DFT results

## rhombohedral AgS₈Ti₄ (space group R3̄m)
r²SCAN results
energy above hull: 24 meV/atom
cohesive energy: 4.84 eV/atom
states at Fermi level: 0.48 per eV per atom
unenhanced Sommerfeld coefficient: 14.6 mJ/(mol K²)
density: 3.45 g/cm³

## SmAlGe (space group I41md)
r²SCAN results
energy above hull: 0.0 meV/atom
states at Fermi level: 0.05 per eV per atom
unenhanced Sommerfeld coefficient: 0.36 mJ/(mol K²)
density: 6.41 g/cm³

## monoclinic CK₂N₂ (space group C2/m)
r²SCAN results
vibrational entropy (50 K): 13.0 J/(mol K)
vibrational entropy (100 K): 45.0 J/(mol K)
vibrational entropy (200 K): 97.0 J/(mol K)
vibrational entropy (298 K): 133.0 J/(mol K)
vibrational entropy (600 K): 205.0 J/(mol K)
vibrational entropy (1000 K): 262.5 J/(mol K)

## tetragonal Mn₉Si₂Y (space group I4₁/amd)
r²SCAN results
energy above hull: 40 meV/atom
cohesive energy: 3.78 eV/atom
states at Fermi level: 0.65 per eV per atom
unenhanced Sommerfeld coefficient: 18.2 mJ/(mol K²)
density: 5.91 g/cm³

## CaBiF6 (space group R-3)
r²SCAN results
isochoric heat capacity (50 K): 59.2 J/(mol K)
isochoric heat capacity (100 K): 108.8 J/(mol K)
isochoric heat capacity (200 K): 157.6 J/(mol K)
isochoric heat capacity (298 K): 177.6 J/(mol K)
isochoric heat capacity (600 K): 193.6 J/(mol K)
isochoric heat capacity (1000 K): 197.6 J/(mol K)

## Cr2Ni3Pt3 (space group Pmmm)
r²SCAN results
energy above hull: 79 meV/atom
cohesive energy: 4.95 eV/atom
states at Fermi level: 1.13 per eV per atom
unenhanced Sommerfeld coefficient: 21.28 mJ/(mol K²)
density: 13.73 g/cm³
formation energy with spin-orbit coupling: -0.199 eV/atom

## tetragonal CrGdO₄ (space group I4₁22)
r²SCAN+U results
isochoric heat capacity (50 K): 19.8 J/(mol K)
isochoric heat capacity (100 K): 54.0 J/(mol K)
isochoric heat capacity (200 K): 93.6 J/(mol K)
isochoric heat capacity (298 K): 113.4 J/(mol K)
isochoric heat capacity (600 K): 137.4 J/(mol K)
isochoric heat capacity (1000 K): 144.6 J/(mol K)

## rhombohedral LaSe₂Y (space group R3̄m)
r²SCAN+rVV10 results
energy above hull: 0.0 meV/atom
cohesive energy: 5.66 eV/atom
states at Fermi level: 0.52 per eV per atom
unenhanced Sommerfeld coefficient: 4.88 mJ/(mol K²)
density: 6.22 g/cm³

## AgAlP2Se6 (space group C2)
r²SCAN+rVV10 results
isochoric heat capacity (50 K): 86 J/(mol K)
isochoric heat capacity (100 K): 153 J/(mol K)
isochoric heat capacity (200 K): 207 J/(mol K)
isochoric heat capacity (298 K): 227 J/(mol K)
isochoric heat capacity (600 K): 243 J/(mol K)
isochoric heat capacity (1000 K): 247 J/(mol K)

## monoclinic Al₄NiPt (space group P2/m)
PBEsol+DMFT results
electronic heat capacity coefficient γ: 5.556 mJ/(mol K²)

## trigonal Al₂Co₃Hf (space group P3̄m1)
r²SCAN results
energy above hull: 40 meV/atom
cohesive energy: 5.13 eV/atom
states at Fermi level: 0.26 per eV per atom
unenhanced Sommerfeld coefficient: 3.72 mJ/(mol K²)
density: 8.74 g/cm³
formation energy with spin-orbit coupling: -0.512 eV/atom

## NiGa with 3/10 substitution of Ga atoms by Zn
r²SCAN results
volume change on forming from the elements: -16.4 %
heat of formation: -0.349 eV/atom
energy above competing phases: 0.0068 eV/atom

## Ti3InO (space group Cmcm), at 9 GPa
PBEsol+DMFT results
electronic heat capacity coefficient γ: 8.975 mJ/(mol K²)

## tetragonal Cu₂InPd (space group P4/mmm)
PBEsol results
lowest optical phonon at the zone centre (negative if imaginary): 116.7 cm⁻¹
mean linear thermal expansion coefficient at 300 K: 15.20 10⁻⁶/K
mean Grüneisen parameter at 300 K: 2.384
heat capacity at constant pressure at 300 K: 100.20 J/(mol K)
entropy at 298.15 K: 151.72 J/(mol K)

## tetragonal Fe₄Ge₂Y (space group P4₂/mnm)
r²SCAN results
vibrational entropy (50 K): 18.9 J/(mol K)
vibrational entropy (100 K): 68.6 J/(mol K)
vibrational entropy (200 K): 158.9 J/(mol K)
vibrational entropy (298 K): 221.9 J/(mol K)
vibrational entropy (600 K): 339.5 J/(mol K)
vibrational entropy (1000 K): 427.7 J/(mol K)

## melt-quenched amorphous B₂₄W₇₆
r²SCAN results
remark: a learned potential made the glass
states at Fermi level: 0.48 per eV per atom
bare Sommerfeld coefficient: 1.3 ×10⁻⁴ k_B/K per atom

## Ti2Sn (space group P63/mmc)
r²SCAN results
isochoric heat capacity (50 K): 16.5 J/(mol K)
isochoric heat capacity (100 K): 43.2 J/(mol K)
isochoric heat capacity (200 K): 63.9 J/(mol K)
isochoric heat capacity (298 K): 69.6 J/(mol K)
isochoric heat capacity (600 K): 73.5 J/(mol K)
isochoric heat capacity (1000 K): 74.4 J/(mol K)

## hexagonal MoN₆TaW₄ (space group P6̄m2), +3% equibiaxial strain in (112̄0), other strain components zero
PBEsol+DMFT results
electronic heat capacity coefficient γ: 21.43 mJ/(mol K²)

## monoclinic Cu₂Ga₅Mg₄ (space group P2/m)
r²SCAN results
energy above hull: 74 meV/atom
cohesive energy: 2.74 eV/atom
states at Fermi level: 0.29 per eV per atom
unenhanced Sommerfeld coefficient: 7.5 mJ/(mol K²)
density: 5.10 g/cm³

## monoclinic Li₂MoO₆Te (space group P2₁/c)
r²SCAN results
vibrational entropy (50 K): 14 J/(mol K)
vibrational entropy (100 K): 49 J/(mol K)
vibrational entropy (200 K): 126 J/(mol K)
vibrational entropy (298 K): 193 J/(mol K)
vibrational entropy (600 K): 340 J/(mol K)
vibrational entropy (1000 K): 460 J/(mol K)

## tetragonal FeO₄Sb (space group I4₁md)
r²SCAN, quasi-harmonic to first order, at constant pressure, with the electrons' part, if any results
heat capacity at constant pressure at 300 K by r2SCAN: 111.6 J/(mol K)

## Ru2CoNiAl4 (space group P4mm)
PBEsol+DMFT results
electronic heat capacity coefficient γ: 10.080 mJ/(mol K²)

## tetragonal Ni₅PZr (space group P4/mmm)
r²SCAN results
energy above hull: 98 meV/atom
cohesive energy: 5.08 eV/atom
states at Fermi level: 0.50 per eV per atom
unenhanced Sommerfeld coefficient: 8.19 mJ/(mol K²)
density: 7.96 g/cm³

## hexagonal PSc₅Sn₃ (space group P6₃/mcm)
r²SCAN results
energy above hull: 0.0 meV/atom
cohesive energy: 4.68 eV/atom
states at Fermi level: 0.37 per eV per atom
unenhanced Sommerfeld coefficient: 7.92 mJ/(mol K²)
density: 5.14 g/cm³
formation energy with spin-orbit coupling: -0.979 eV/atom